DFT results

rhombohedral Ba₂BiNbO₆ (112̄0) (R3̄, #148)
functional: r²SCAN
surface energy: 0.47 J/m2

hexagonal HfOsGe (213̄1) (P6̄2m, #189)
functional: r²SCAN
surface energy: 2.18 J/m2

tetragonal YNi₃P₃ (001) (I4/mmm, #139), spin-unpolarized
functional: r²SCAN
surface energy: 0.87 J/m2

UFeAl (Amm2), (131) surface
functional: r²SCAN
surface energy: 1.48 J/m2

tetragonal RhIr₃ (112) (I4/mmm, #139), RhIr₃-terminated, with RhIr₃ beneath
functional: r²SCAN
surface energy: 2.48 J/m2

trigonal In₂UO₆ (101̄0) (P321, #150)
functional: r²SCAN
surface energy: 1.09 J/m2

orthorhombic Ba₂CaF₆ (001) (Immm, #71), terminated by a half layer of CaF₂, with 2 F beneath
functional: r²SCAN
surface energy: 0.54 J/m2

rhombohedral NaNdS₂ (101̄4) (R3̄m, #166), NaNdS₂-terminated, with NaNdS₂ beneath
functional: r²SCAN
surface energy: 0.48 J/m2

tetragonal Ba₂Sr₂Zn (110) (I4/mmm, #139), thickness t = 8.7 Å
functional: PET-OMAD-S (machine-learned potential)
surface energy: 0.31 J/m2

cubic Fe₂MnGa (311) (Fm3̄m, #225)
functional: r²SCAN
surface energy: 1.60 J/m2

tetragonal Ba₃Ru₂O₇ (103) (I4/mmm, #139), terminated by a half layer of O, with Ba beneath
functional: r²SCAN
surface energy: 1.26 J/m2

Heusler Pd₂MnIn (110), Pd₂MnIn-terminated, with Pd₂MnIn beneath
functional: r²SCAN
surface energy: 1.20 J/m2

tetragonal TiNbMnRu (110) (P4mm, #99), thickness t = 10.7 Å
functional: PBEsol
surface energy: 2.87 J/m2

hexagonal SmCuPb (101̄2) (P6₃mc, #186)
functional: r²SCAN
surface energy: 1.06 J/m2

cubic ScHfAu₂ (211) (Fm3̄m, #225)
functional: r²SCAN
surface energy: 1.46 J/m2

Li5MgHf18N24 (Cm), (100) surface
functional: r²SCAN
surface energy: 1.47 J/m2

tetragonal VNi (101) (P4/mmm, #123), spin-unpolarized
functional: r²SCAN
surface energy: 2.79 J/m2

KCo(C2H8N2)(CO3)2·H2O (P2/c), (11-2) surface, no spin
functional: r²SCAN+U+rVV10
surface energy: 0.27 J/m2

monoclinic La₄Ge₅Si₂ (112) (P2/m, #10)
functional: r²SCAN
surface energy: 0.75 J/m2

Ca9In4 (I4/m), (101) surface, 14.7 Å film
functional: PET-OMat-S (machine-learned potential)
surface energy: 0.52 J/m2

tetragonal KNaVMoO₆ (111) (P4/nmm, #129)
functional: r²SCAN
surface energy: 0.75 J/m2

monoclinic Gd₃CoNi (201̄) (C2/m, #12), Gd-terminated, with Gd and Co beneath
functional: r²SCAN
surface energy: 0.88 J/m2

monoclinic Na₃BS₃ (sodium orthothioborate) (C2/c, #15), (101̄)-oriented surface, Na-terminated, with S beneath
functional: r²SCAN
surface energy: 0.27 J/m2

Nb2O3 (C2/c), (100) surface, ending in O over Nb
functional: r²SCAN
surface energy: 1.36 J/m2